formula & symmetry & system & theory & remark & result \\
\hline
YTaIr₂Sb₂ & Pmn2₁, No. 31 & - & r²SCAN & - & shortest Ta–Ir bond length 2.50 Å; shortest Ir–Sb bond length 2.64 Å; shortest Y–Ir bond length 2.83 Å \\
YCrS3 & Pnma & (100) surface, ending in 2 S over Y & r²SCAN & - & surface relaxation Δz of the outer S atoms (relative to the slab center, outward positive) -0.13 Å \\
Tb3SiBr3 & I4132 & - & r²SCAN+rVV10 & - & average Bader charge of Tb 1.54 e; average Bader charge of Si -2.18 e; average Bader charge of Br -0.81 e \\
Mn₂Te₂Se & R3̄m, No. 166 & - & r²SCAN+rVV10 & - & Fermi-level density of states g(EF) in the presence of SOC 0.30 per eV per atom \\
Ca₂Zn₂Ga & C2/m, No. 12 & - & r²SCAN & - & reflectivity (450 nm) 51 %; reflectivity (550 nm) 59 %; reflectivity (633 nm) 62 %; reflectivity (650 nm) 61 % \\
HgZnTe₂ & Pmn2₁, No. 31 & - & r²SCAN+rVV10 and r²SCAN & - & position of the strongest infrared absorption band 172 cm^-1; IIR of the strongest band 108 km/mol; total infrared intensity 587 km/mol; maximum polar LO phonon wavenumber 193 cm^-1 \\
NaCeCuTe3 & Cmcm & - & r²SCAN+rVV10 & - & electric field gradient Vzz at Na -0.26 ×10²¹ V/m²; quadrupole asymmetry parameter for sodium 0.12; absolute value of the nuclear quadrupole coupling constant of sodium 0.648 MHz; highest ν_NQR(Na) 0.325 MHz; electric field gradient Vzz at Cu -0.31 ×10²¹ V/m²; quadrupole asymmetry parameter for copper 0.54 \\
C-terminated W₂C(110) covered by Hf(0001) & - & - & r²SCAN+rVV10 & this method failed its lab check & ideal work of separation 4.80 J/m²; work of adhesion Wad (at most 2γ_metal) 4.33 J/m²; equilibrium contact angle 0 ° \\
RbSrPO₄ & P2₁/m, No. 11 & - & r²SCAN & - & electron DOS mass mde 0.49 m0; effective density of states in the conduction band at room temperature 8.6e+18 cm^-3; CB1–CB2 separation 1.51 eV; mh* 15 m0; effective hole mass for density of states calculations 19 m0; Nv at room temperature 2e+21 cm^-3 \\
Sr₃CaO₄ & Pm3̄m, No. 221 & iron interstitial & the study of a defect (r²SCAN, against HSE06's band edges) & - & defect formation energy (DFE) with EF at the center of the band gap, under defect-favoring growth conditions 3.25 eV; ΔEf of the interstitial (EF at mid-gap, μ of the pure element) 3.25 eV \\
Ni₆V₂O₉ & P3̄1c, No. 163 & - & HSE & - & magnetization M 0.00 μB/atom \\
AgAuF₄ & Fddd, No. 70 & - & r²SCAN & - & a-axis hole effective mass 3.5 m0; mh* along c 11 m0; m*h,b 23 m0 \\